Computed values

| compound | space group | case | theory | phonon frequency at 50% of cumulative κ_lat (grain size 100 nm) [cm⁻¹] | phonon frequency at 90% of cumulative κ_lat (grain size 100 nm) [cm⁻¹] |
|---|---|---|---|---|---|
| K6Na3AlSb4 | P63/mmc | T = 300 K | r2SCAN+rVV10 | 32 | 97 |
| Mg2Al2Se3S2 | P-3m1 | T = 600 K | r2SCAN+rVV10 | 86 | 134 |
| Mg2NiNb2O8 | C2/c | at 600 K | r2SCAN+U | 85 | 371 |
| CaMg14NiO16 | Pmmm | T = 600 K | r2SCAN+U | 136 | 347 |
| Li2PtO3 | C2/m | at 300 K | r2SCAN | 80 | 287 |
| Au2TeS | Cm | at 300 K | r2SCAN+rVV10 | 40 | 83 |
| Ba3SrCa2W2O12 | P1 | T = 300 K | r2SCAN | 66 | 373 |
| Ti2Ni2GeSb | I-42d | T = 300 K | r2SCAN | 89 | 192 |
| SiSe2 | P21/c | T = 300 K | r2SCAN+rVV10 | 36 | 161 |
| BaSc2(P2O7)2 | P-1 | T = 300 K | r2SCAN | 95 | 329 |
| GaAl2Sb3 | Cc | T = 300 K | r2SCAN+rVV10 | 64 | 115 |
| YbF3 | Pnma | at 600 K | r2SCAN | 63 | 201 |
| CaSnN2 | R-3m | at 300 K | r2SCAN | 139 | 285 |
| Na2Fe2OSe2 | I4/mmm | T = 300 K | r2SCAN | 71 | 162 |
| U2(C2O4)F6·2H2O | C2/c | at 300 K | r2SCAN+U | 44 | 129 |
| Ca3Mn2Si3O12 | I41/a | T = 300 K | r2SCAN+U | 95 | 286 |
| CuMoO4 | P-1 | T = 300 K | r2SCAN | 76 | 260 |
| Ba3Si6O9N4 | P3 | at 600 K | r2SCAN | 61 | 591 |
| MgHgO2 | C2/c | T = 300 K | r2SCAN | 83 | 227 |
| SiTe | Cmc21 | T = 300 K | r2SCAN+rVV10 | 71 | 253 |
| In4GeS4 | Pa-3 | at 300 K | r2SCAN | 33 | 77 |
| BaDy2MnO5 | Pnma | T = 300 K | r2SCAN+U | 57 | 241 |
| BaSc2S4 | Cmcm | T = 300 K | r2SCAN | 88 | 214 |
| Ga2SeS2 | Imm2 | T = 600 K | r2SCAN | 63 | 118 |
| gallogermanate iodide sodalite (Na4Ga3Ge3O12I) | - | T = 300 K | r2SCAN | 53 | 145 |
| Co2Si-type Sr2Ge | - | T = 600 K | r2SCAN | 43 | 117 |
| Sr9Cu2Zn4O14 | C2/m | T = 600 K | r2SCAN | 55 | 156 |
| Y2O2Te | Fddd | T = 300 K | r2SCAN | 74 | 198 |
| TiMnCoSn | F-43m | T = 600 K | r2SCAN | 57 | 152 |
| NbO2 | P21/c | T = 300 K | r2SCAN | 108 | 293 |
| ScIn(AsO4)2 | I-4m2 | T = 600 K | r2SCAN | 88 | 266 |
| NiPtF6 | P-31c | at 300 K | r2SCAN+U | 70 | 185 |